Computed values

r2SCAN+rVV10 run on film of Fm3̄m GeTe (111) on R3̄m Sb₂Te₂Se (0001) finished: ideal work of separation = 0.461 J/m2, shortest nearest-neighbor distance across the interface = 3.19 angstrom, dipole potential step across the interface = 0.242 eV
DFT-r2SCAN run on Cu1 Sn1 Tm1 [P6₃/mmc, No. 194] finished: shear elastic modulus = 49.8 GPa, Young's modulus = 125 GPa, Poisson's ratio = 0.25, density ρ = 9.31 g/cm3, bulk modulus B = 78.8 GPa, universal elastic anisotropy index = 0.47